formula, space group, system, functional, maximum first-shell bond length around carbon [Å], ε_⊥ (normal to the (001) plane) [%]
Zr3Ti6CN2, C2/m, +1.6% biaxial strain in the (001) plane, DFT-r2SCAN, 2.350, -0.943